Simulation summary

Calculations on Hf2TiAl3 [P63/mmc, hexagonal] with r²SCAN yield a plasma frequency of 2.25 eV, a r.m.s. Fermi speed of 2.31 ×10⁵ m/s, a ρ0 × λ of 24.5 ×10⁻¹⁶ Ω m², a minimum plasma energy ħω_p of 1.82 eV, a maximum Drude plasma frequency of 2.44 eV and a ρλ along the most favorable axis of 21.7 ×10⁻¹⁶ Ω m². Calculations on Ca2Al3Si [R-3m, rhombohedral] with r²SCAN yield a plasma frequency of 4.87 eV, a r.m.s. Fermi speed of 6.93 ×10⁵ m/s, a ρ0 × λ of 15.4 ×10⁻¹⁶ Ω m², a minimum plasma energy ħω_p of 4.57 eV, a maximum Drude plasma frequency of 5.01 eV and a ρλ along the most favorable axis of 14.6 ×10⁻¹⁶ Ω m².